## orthorhombic CuGeTe (space group Pmn2<sub>1</sub>)
optPBE-vdW results
cell volume (Z = 2): 133.4 Å³
volume per atom: 22.24 Å³

## rhombohedral barium strontium calcium oxide BaSr<sub>8</sub>Ca<sub>18</sub>O<sub>27</sub> (space group R-3m)
r²SCAN results
cell volume (hexagonal axes, 162 atoms): 2432 Å³